First-principles data

| compound | symmetry | system | theory | remark | result |
|---|---|---|---|---|---|
| Ca2Pt3Ag | R-3m | - | mBEEF | - | average volume per atom 19.0 Å³ per atom |
| NaCaIrH6 | F-43m | - | r²SCAN | - | cohesive energy including spin-orbit coupling 3.26 eV per atom |
| wurtzite GaN | P63mc | Al on Ga's site next to F on N's site | HSE06 | shallow levels aren't counted | max. stable charge state 2 e; most negative thermodynamically stable charge state 0 e |
| KCuNpS3 | Cmcm | - | r²SCAN | - | bulk modulus divided by modulus of rigidity 1.77; longitudinal speed of sound 3.55 km s⁻¹; shear wave velocity 2.01 km s⁻¹; Debye sound velocity v_D 2.24 km s⁻¹; Debye temperature (Θ_D) 232 K; lower limit of lattice thermal conductivity 0.51 W/mK |
| Ti2NiIrCu2Al2 | P-4m2 | - | r²SCAN | - | elastic constant C11 294 GPa; elastic constant C12 81.0 GPa; elastic constant C13 159 GPa; elastic constant C33 221 GPa; elastic constant C44 101 GPa; elastic constant C66 28.8 GPa |
| K2UZrS4 | P2/m | - | r²SCAN | - | theoretical E_g (with SOC) 0.00 eV |
| Sc4Ru3Cu | P4/mmm | - | r²SCAN | - | elastic constant C11 219 GPa; elastic constant C12 107 GPa; elastic constant C13 87.2 GPa; elastic constant C33 229 GPa; elastic constant C44 51.3 GPa; elastic constant C66 70.1 GPa |
| Zr6RuTe2 | P-62m | - | r²SCAN | - | resistivity–mean free path product along the worst axis 41.5 ×10⁻¹⁶ Ω m² |
| silver lanthanum double molybdate | I-4 | holes | r²SCAN with spin–orbit coupling | The holes are so heavy that they may hop rather than move in bands, which the calculation assumes | largest ratio of power factor to scattering time at 300 K 5.8 ×10¹⁰ W/(m K² s); largest ratio of power factor to scattering time at 600 K 8.0 ×10¹⁰ W/(m K² s); largest ratio of power factor to scattering time at 900 K 8.4 ×10¹⁰ W/(m K² s) |
| Ba2Co(PO4)2 | P2_1/c | - | r²SCAN+U | - | occupation n_2p per O atom 5.2; O 2p-band center vs. VBM (occupied states) -3.01 eV |
| OsSbS(100) surface | P2_1/c | S termination above Os, from the bulk band edges | r²SCAN | - | surface IP 5.13 eV |
| Rb2AuI4 | P4/mmm | - | r²SCAN | - | ρ 4.44 g/cm³; formation energy ΔE_cp relative to the most competing phases 43 meV per atom; atomisation energy per atom 2.43 eV per atom |
| ordered MgSe0.25Te0.75 | R3m | (0001) plane strained biaxially by -2.4% | PBEsol+D3 | - | average volume per atom 30.3 Å³ per atom |
| NaPb2ScCl8 | P2/m | - | r²SCAN shifted to the HSE06 gap with spin–orbit coupling | - | index of refraction at 589 nm for light polarized 35° from the c-axis 1.98; refractive index for 589 nm light polarised parallel to the b-axis 1.99; refractive index at 589 nm in a direction 35° from the a axis 1.99 |
| IrPtSi2 | Pmc2_1 | - | r²SCAN | - | avg. Bader charge (Ir) -1.39 e; avg. Bader charge (Pt) -1.19 e; avg. Bader charge (Si) 1.29 e |
| HfPdCu | I4mm | - | r²SCAN | - | average volume per atom 15.9 Å³ per atom |